- MnFeCoSb in F-43m: r2SCAN magnetic moment 1.26 μ_B/atom
- NiPtCo4 in P6/mmm, #191, at p = 3 GPa: MS-B86bl magnetic moment 1.47 μ_B/atom
- HfMnSb2 in P-3m1, #164: AM05 magnetic moment 0.98 μ_B/atom
- LuRbO2 in P6_3/mmc, #194: r2SCAN magnetic moment 0.00 μ_B/atom
- CoV in Pm-3m, #221, at the lattice parameters of VRu: LAK magnetic moment 1.00 μ_B/atom
- GaCrFe2 in F-43m, #216: r2SCAN magnetic moment 0.48 μ_B/atom; vs lab value: GaCrFe2 (L2_1, Fm-3m): saturation moment per atom = 0.65 μB
- FeMn3N3 in P6_3/mmc, #194: r2SCAN magnetic moment 0.00 μ_B/atom
- Fe3Mg2Sb in R-3m, #166: r2SCAN magnetic moment 0.00 μ_B/atom